First-principles data

At the r2SCAN+rVV10 level, RbCaPSe4 (P2_1/m, monoclinic) shows an average Bader volume of Rb of 28.7 Å³, an average Bader volume of Ca of 14.4 Å³, an average Bader volume of P of 14.3 Å³ and an average Bader volume of Se of 36.2 Å³. According to DFT-r2SCAN, MgPtSi (Pnma, orthorhombic) has an average Bader volume of Mg of 5.7 Å³, an average Bader volume of Pt of 27.5 Å³ and an average Bader volume of Si of 14.8 Å³. At the r2SCAN+rVV10 level, ThSnI6 (P-31c, trigonal) shows an average Bader volume of Th of 23.2 Å³, an average Bader volume of Sn of 25.1 Å³ and an average Bader volume of I of 49.6 Å³. At the DFT-r2SCAN level, Sc2FeZn6 (C2/m, monoclinic) shows an average Bader volume of Sc of 12.0 Å³, an average Bader volume of Fe of 16.2 Å³ and an average Bader volume of Zn of 17.1 Å³. At the r2SCAN+rVV10 level, Cs2Se3S2 (C2/m, monoclinic) shows an average Bader volume of Cs of 39.2 Å³, an average Bader volume of Se of 32.9 Å³ and an average Bader volume of S of 31.5 Å³. According to DFT-r2SCAN, Fe3Ge (I4/mmm, tetragonal) has an average Bader volume of Fe of 11.3 Å³ and an average Bader volume of Ge of 14.8 Å³. At the r2SCAN+rVV10 level, K2Pa2PuSe6 (C2/m) shows an average Bader volume of K of 22.2 Å³, an average Bader volume of Pa of 21.9 Å³, an average Bader volume of Pu of 22.7 Å³ and an average Bader volume of Se of 39.5 Å³. At the r2SCAN+rVV10 level, C9H10Br2O (P-1) shows an average Bader volume of C of 9.6 Å³, an average Bader volume of H of 6.4 Å³, an average Bader volume of O of 12.8 Å³ and an average Bader volume of Br of 36.0 Å³. According to r2SCAN+rVV10, C16H15N3O3S (P-1, triclinic) has an average Bader volume of C of 10.0 Å³, an average Bader volume of H of 6.2 Å³, an average Bader volume of O of 17.1 Å³, an average Bader volume of N of 13.4 Å³ and an average Bader volume of S of 5.4 Å³. According to DFT-r2SCAN, MnCoNiIn (F-43m) has an average Bader volume of Mn of 11.7 Å³, an average Bader volume of Co of 13.3 Å³, an average Bader volume of Ni of 13.7 Å³ and an average Bader volume of In of 15.6 Å³. At the DFT-r2SCAN level, Sc8C3OSe3 (R-3m, rhombohedral) shows an average Bader volume of Sc of 11.5 Å³, an average Bader volume of C of 19.9 Å³, an average Bader volume of O of 14.7 Å³ and an average Bader volume of Se of 27.3 Å³. According to DFT-r2SCAN, MgTa3B8 (P6/mmm, hexagonal) has an average Bader volume of Mg of 5.0 Å³, an average Bader volume of Ta of 11.3 Å³ and an average Bader volume of B of 9.0 Å³. According to r2SCAN+rVV10, ordered Cs0.6Na0.4I (Immm, orthorhombic) has an average Bader volume of Cs of 39.9 Å³, an average Bader volume of Na of 10.8 Å³ and an average Bader volume of I of 57.3 Å³. At the DFT-r2SCAN level, ZnMnGa4S8 (C2) shows an average Bader volume of Zn of 13.4 Å³, an average Bader volume of Mn of 13.9 Å³, an average Bader volume of Ga of 12.5 Å³ and an average Bader volume of S of 27.8 Å³. At the DFT-r2SCAN level, Sc6Sn2O (P-3m1, trigonal) shows an average Bader volume of Sc of 14.7 Å³, an average Bader volume of Sn of 39.4 Å³ and an average Bader volume of O of 12.4 Å³. According to DFT-r2SCAN, TbPdGa2 (Cmcm, orthorhombic) has an average Bader volume of Tb of 16.9 Å³, an average Bader volume of Pd of 21.2 Å³ and an average Bader volume of Ga of 17.7 Å³. According to r2SCAN+rVV10, Ba3O (Cmme, orthorhombic) has an average Bader volume of Ba of 65.4 Å³ and an average Bader volume of O of 19.3 Å³. At the r2SCAN+rVV10 level, Fr4O5At (I4, tetragonal) shows an average Bader volume of Fr of 37.8 Å³, an average Bader volume of O of 17.2 Å³ and an average Bader volume of At of 17.3 Å³. At the r2SCAN+rVV10 level, MgIn6Cl8 (R-3) shows an average Bader volume of Mg of 5.4 Å³, an average Bader volume of In of 31.2 Å³ and an average Bader volume of Cl of 29.1 Å³. At the DFT-r2SCAN level, Sr2Pd6ZnAs (C2/m) shows an average Bader volume of Sr of 19.5 Å³, an average Bader volume of Pd of 22.5 Å³, an average Bader volume of Zn of 15.6 Å³ and an average Bader volume of As of 18.4 Å³. According to r2SCAN+U+rVV10, Cs3CuBr5 (I422) has an average Bader volume of Cs of 38.6 Å³, an average Bader volume of Cu of 14.2 Å³ and an average Bader volume of Br of 41.8 Å³. At the DFT-r2SCAN level, NiAs-type MgSe shows an average Bader volume of Mg of 6.0 Å³ and an average Bader volume of Se of 35.1 Å³. At the DFT-r2SCAN level, β-Na2U2O7 shows an average Bader volume of Na of 9.0 Å³, an average Bader volume of U of 14.6 Å³ and an average Bader volume of O of 16.2 Å³. According to r2SCAN+rVV10, Ag8GeTe6 (Pmn2_1, orthorhombic) has an average Bader volume of Ag of 21.7 Å³, an average Bader volume of Ge of 18.6 Å³ and an average Bader volume of Te of 32.8 Å³. According to DFT-r2SCAN, Sr2Ir3As4 (Fmmm, orthorhombic) has an average Bader volume of Sr of 18.7 Å³, an average Bader volume of Ir of 20.2 Å³ and an average Bader volume of As of 23.7 Å³. According to DFT-r2SCAN, spurrite (Ca5Si2O8(CO3)) has an average Bader volume of Ca of 11.7 Å³, an average Bader volume of Si of 2.8 Å³, an average Bader volume of C of 3.3 Å³ and an average Bader volume of O of 15.7 Å³. At the r2SCAN+rVV10 level, Rb(H2S)(SH) (P-1) shows an average Bader volume of Rb of 29.3 Å³, an average Bader volume of H of 5.8 Å³ and an average Bader volume of S of 33.1 Å³. According to r2SCAN+U, erbium iron garnet (Er3Fe5O12) has an average Bader volume of Er of 12.3 Å³, an average Bader volume of Fe of 8.6 Å³ and an average Bader volume of O of 12.8 Å³. According to DFT-r2SCAN, KCu4As2 (R-3m, rhombohedral) has an average Bader volume of K of 21.5 Å³, an average Bader volume of Cu of 13.0 Å³ and an average Bader volume of As of 25.7 Å³. According to DFT-r2SCAN, Pu4Sn3O4 (I4/mmm) has an average Bader volume of Pu of 20.2 Å³, an average Bader volume of Sn of 33.1 Å³ and an average Bader volume of O of 12.1 Å³. According to DFT-r2SCAN, Y5Au4Zn (P4/mmm, tetragonal) has an average Bader volume of Y of 16.0 Å³, an average Bader volume of Au of 30.7 Å³ and an average Bader volume of Zn of 26.7 Å³. At the DFT-r2SCAN level, RbEu(SeO4)2 (C2/m, monoclinic) shows an average Bader volume of Rb of 27.9 Å³, an average Bader volume of Eu of 15.7 Å³, an average Bader volume of Se of 8.6 Å³ and an average Bader volume of O of 18.6 Å³.